Calculated properties

We ran PBEsol on S2 Se1 Sn4 Te1 (No. 160) and found that its conventional cell volume (hexagonal axes) is 624.3 Å³ and its number of formula units Z is 3.
We ran MACE-MPA-0 (machine-learned potential) on Hf1 Nb3 (No. 10) and found that its conventional cell volume (4 atoms) is 76.80 Å³.
We ran PBEsol on LaY3O (P4/mmm) and found that its conventional cell volume (5 atoms) is 121.5 Å³.
We ran MACE-MPA-0 (machine-learned potential) on Al1 As2 In1 (No. 164) and found that its conventional cell volume is 85.24 Å³, its number of formula units Z is 1 and its volume per atom is 21.31 Å³.